[rVV10] C8H9NSe in P-1, -0.75% biaxial strain in the (001) plane: mean electron effective mass = 1.62 m_e
[MVS] TlCuS in P4/nmm: mean electron effective mass = 0.33 m_e
[r²SCAN+rVV10] PbSnS2 in Amm2, (001) plane strained biaxially by -0.5%: mean electron effective mass = 0.22 m_e
[r²SCAN+U+rVV10] Mo2Br8Cl in C2/m: mean electron effective mass = 13.00 m_e
[r²SCAN, without spin-orbit coupling, over all directions] BaWN3 in P21/c: mean electron effective mass = 0.97 m_e
[r²SCAN] CsTlSbF5 in Cmcm: mean electron effective mass = 0.87 m_e
[r²SCAN] La2Th5O13 in R3m: mean electron effective mass = 0.91 m_e
[r²SCAN+U] K3CaCr2O8H in C2/m: mean electron effective mass = 11.00 m_e
[r²SCAN+rVV10] TiF4 in P21/c: mean electron effective mass = 5.00 m_e
[HSE06] ZnSiN2 in R-3m: mean electron effective mass = 0.41 m_e
[r²SCAN] Be2SSe in I-42d, -3% biaxial strain in the (100) plane, other dimensions held (remark: doubtful): mean electron effective mass = 0.35 m_e
[r²SCAN+U] Ni3PoO6 in R3: mean electron effective mass = 0.40 m_e